{"formula": "Zr3Zn", "sg": "Pmma", "xc": "r2SCAN meta-GGA", "absorption of a small sphere in water (400 to 700 nm) [μm²/μm³]": 14, "absorption of a small sphere in water (700 to 1350 nm) [μm²/μm³]": 4.4}
{"formula": "Ru₄MgSc₃", "sg": "R-3m", "xc": "r2SCAN meta-GGA", "absorption of a small sphere in water (400 to 700 nm) [μm²/μm³]": 21, "absorption of a small sphere in water (700 to 1350 nm) [μm²/μm³]": 3.3}
{"formula": "wurtz-kesterite SnZnLi₂Se₄", "case": "Vac_Se center, site 2a at 0.87 0.35 0.75, in the growth that favours it most", "xc": "r2SCAN with HSE06 band edges", "remark": "further charges may be stable", "formation energy with Fermi level at valence band top (charge +2) [eV]": -0.15, "formation energy with Fermi level at valence band top (charge +1) [eV]": 0.42, "formation energy with Fermi level at valence band top (charge 0) [eV]": 1.20}
{"formula": "Ba6Au3Sn", "sg": "P21/m", "xc": "r2SCAN meta-GGA", "states at Fermi level with spin-orbit coupling [per eV per atom]": 0.70}
{"formula": "TeSe₂", "case": "2D sheet", "xc": "HSE06 hybrid DFT", "ionization potential [eV]": 5.69}
{"formula": "Cr₃NiAg₂Se₈", "sg": "R-3m", "xc": "r2SCAN meta-GGA", "electrons per atom (filled shells, Se 4p)": 4.6, "band centre from the Fermi level (filled shells, Se 4p) [eV]": -3.04}
{"formula": "Cs2NpBr4Cl2", "sg": "C2/m", "xc": "r2SCAN+rVV10 shifted to the HSE06 gap", "onset of direct absorption at 1 per μm [eV]": 3.87, "calculated onset above band gap [eV]": 0.63, "onset of direct absorption at 10 per μm [eV]": 4.92, "direct absorption at 589 nm [per μm]": 0.00, "efficiency of an ideal solar cell 0.5 μm thick by direct absorption [%]": 0.5}
{"formula": "Y₂MoO₁₂Se₃", "sg": "P-1", "case": "Tb_Y center, site 2i at 0.27 0.36 0.49, in the growth that favours it most", "xc": "r2SCAN with HSE06 band edges", "remark": "Its formation energy is below zero at every Fermi level, so either the crystal takes up this defect in bulk, or a competing phase that would limit it isn't listed", "formation energy with Fermi level in mid gap [eV]": -0.16}